DFT results

Mo₂C(010) on top of WB₂(0001); r²SCAN+rVV10; work of interfacial separation: 5.59 J/m^2; shortest interatomic distance across the interface: 2.15 angstrom; contact potential difference (CPD): -0.39 eV
Nb₅N₆(0001) on top of K₂Se(111); r²SCAN+rVV10 (remark: this method failed a lab check: work of separation); work of interfacial separation: 1.61 J/m^2